Simulation summary

SiTe (R-3m)
functional: optB86b-vdW
total magnetic moment per atom: 0.0 Bohr magnetons per atom

CsKCd2F6 (P4/mmm)
functional: DFT-r2SCAN
average Bader volume of Cs: 31.8 Å3
average Bader volume of K: 21.1 Å3
average Bader volume of Cd: 13.7 Å3
average Bader volume of F: 15.5 Å3

HfNiAu (I4mm)
functional: PBEsol + SOC
electron-phonon coupling strength: 0.22
percentage of the electron-phonon coupling constant λ from the three lowest branches: 40 %
superconducting critical temperature Tc: 0.00 K
Tc (anisotropic): 0.00 K
Sommerfeld constant γ including the electron-phonon factor (1 + λ): 3.3 mJ/(K² mol of formula units)
N_↑(EF) + N_↓(EF): 0.38 per eV per atom

CaLaAl (R-3m, no. 166)
functional: DFT-r2SCAN
mean Bader effective charge QB of Ca: 1.19 e
mean Bader effective charge QB of La: 0.79 e
mean Bader effective charge QB of Al: -1.98 e

CdBeSe2 (Pna21, no. 33), selenium antisite on the cadmium site
functional: r²SCAN with HSE06 band edges
free-to-bound emission linewidth at room temperature (hole capture in charge state -1): 0.50 eV

Rb4Ca3Cl10 (I4/mmm, no. 139)
functional: r²SCAN+rVV10
average Bader volume of Rb: 30.7 Å3
average Bader volume of Ca: 12.4 Å3
average Bader volume of Cl: 35.8 Å3

dizirconium silicide (Zr2Si) (I4/mcm, no. 140)
functional: DFT-PBEsol
enthalpy of formation: -0.8 eV per atom
experiment: formation enthalpy = -50 kcal/mol, or -0.723 eV/atom (CuAl2 type, 298 K)

Hg5S3SeTe (Imm2)
functional: PET-OMAD-S (machine-learned potential)
volume: 28 Å^3/atom

PdSe4S2I2 (P-1, no. 2)
functional: DD-r²SCANH with spin-orbit coupling
DD-r2SCANH minimum direct gap minus fundamental gap: 0.15 eV

La2TiTe (R-3m, no. 166)
functional: DFT (LDA)
remark: not the ground state
electronic density of states near the Fermi level (within about 0.2 eV): 1.678 states/eV per atom
mean carrier speed at the Fermi energy: 1.564 10⁵ m/s
DOS spin polarization near EF: 59.33 %
highest spin magnetic moment among all atomic sites: 1.163 μB

PtCuZn2 (I4/mmm, no. 139), (111) face
functional: r²SCAN+rVV10
electron work function: 4.6 eV

WMoSe2S2 (P-6m2), W vacancy
functional: r²SCAN+rVV10 with HSE06 band edges
remark: further charges may be stable
number of unpaired spins in charge state -1: 1